seleninyl difluoride (SeOF₂) (space group Pca2₁)
functional: r2SCAN+rVV10
unit-cell volume: 245.8 Å³
number of formula units Z: 4

C15 HfW2 (space group Fd-3m)
functional: r²SCAN
unit cell volume: 436.6 Å³
number of formula units Z: 8

TiTa₂C₂ (space group R-3m)
functional: r²SCAN
unit cell volume (hexagonal axes, 15 atoms): 185.4 Å³
volume per atom: 12.36 Å³

cubic antiperovskite Ca₃GeO (space group Pm-3m)
functional: PBEsol+D3
unit-cell volume: 100.3 Å³
number of atoms in the cell: 5

TcI₂Cl₂ (space group Immm)
functional: r2SCAN+rVV10
cell volume V (Z = 4): 560.6 Å³
volume per atom: 28.03 Å³

Ga₄NPAs₂ (space group P-42m)
functional: GGA-PBEsol
conventional cell volume (8 atoms): 150.1 Å³

zirconium monoboride (ZrB) (space group Cmcm)
functional: HSE
conventional cell volume: 107.5 Å³
number of atoms in the cell: 8
volume per atom: 13.44 Å³

RbAl₄Sb₃Te₂ (space group P-4m2)
functional: r2SCAN+rVV10
volume of the conventional unit cell (Z = 1): 312.9 Å³
volume per atom: 31.29 Å³

LaScSe₃ (space group Pnma)
functional: HSE06+D3
cell volume V (Z = 4): 463.2 Å³

Pb₂Nb₂O₃(SeO₃)₄ (space group C2/c)
functional: SCAN
volume of the conventional unit cell (92 atoms): 1438 Å³
volume per atom: 15.63 Å³

Ti₂Ir₂PtZn (space group Cmmm)
functional: r²SCAN
unit cell volume: 175.8 Å³
number of formula units Z: 2

thortveitite-type cadmium pyrovanadate
functional: r²SCAN
unit cell volume (22 atoms): 312.1 Å³
volume per atom: 14.19 Å³

K₂Pb₂Ge₂O₇ (space group P-3)
functional: r2SCAN+rVV10
unit-cell volume: 223.7 Å³
number of formula units Z: 1
volume per atom: 17.21 Å³

ordered Cd₀.₂Hg₀.₈S₀.₄Se₀.₆ (space group Imm2)
functional: GGA-PBEsol
volume of the conventional unit cell (20 atoms): 545.3 Å³

W₃₁Ag (space group Fm-3m)
functional: r²SCAN
conventional cell volume (Z = 4): 2039 Å³

In4SiGe3O14 (space group R-3m)
functional: r2SCAN+D3(BJ)
unit cell volume (hexagonal axes): 672.0 Å³
number of formula units Z: 3

MoBAs (space group Pmma)
functional: r²SCAN
unit cell volume: 83.40 Å³
number of atoms in the cell: 6

CsGa₇ (space group R-3m)
functional: GGA-PBEsol
unit cell volume (hexagonal axes, 48 atoms): 1103 Å³

Sc₃In₅O₁₂ (space group R-3)
functional: r²SCAN
cell volume V (hexagonal axes, Z = 6): 1520 Å³

TlSr₃Fe₂O₈ (space group Pmm2)
functional: r²SCAN
unit cell volume (Z = 1): 182.1 Å³

triiron tetraoxide (Fe₃O₄) (space group R-3)
functional: r2SCAN+U
conventional cell volume (hexagonal axes): 1753 Å³
number of atoms in the cell: 126
volume per atom: 13.91 Å³

zinc-blende ZnS (space group F-43m)
functional: BLYP
unit-cell volume (8 atoms): 172.7 Å³

LaNiGa₂ (space group Cmcm)
functional: r2SCAN+rVV10
cell volume (16 atoms): 312.2 Å³

InSbTe₂ (space group C2/m)
functional: MS-PBEl
unit cell volume (16 atoms): 606.6 Å³